First-principles data

Task: estimate the r2SCAN result for orthorhombic ZnSiN2 (space group No. 33).
Answer: mean longitudinal polar phonon 93 meV

Task: estimate the r²SCAN+rVV10 and r²SCAN result for Ge2O3 (space group No. 148).
Answer: mean longitudinal polar phonon 76 meV

Task: estimate the r2SCAN result for cerium hafnium oxide (CeHf3O8) (space group No. 2).
Answer: mean longitudinal polar phonon 70 meV

Q: What does r2SCAN give for Ge3Sb4O12 (space group I-43d)?
A: The mean longitudinal polar phonon is 58 meV.

Task: estimate the r2SCAN result for CuBSe2 (space group No. 33).
Answer: mean longitudinal polar phonon 46 meV

Q: What does r2SCAN give for Al2BaSiS6 (space group No. 1)?
A: The mean longitudinal polar phonon is 23 meV.

Task: estimate the r²SCAN+rVV10 and r²SCAN result for Bi4Te3Se3 (space group Cm).
Answer: mean longitudinal polar phonon 17 meV

Q: What does r²SCAN+rVV10 and r²SCAN give for SrMg2Bi2 (space group P-3m1)?
A: The mean longitudinal polar phonon is 21 meV.